r2SCAN gives Ni7Ga intermetallic [P-6m2] a net magnetic moment of 0.51 μB per atom.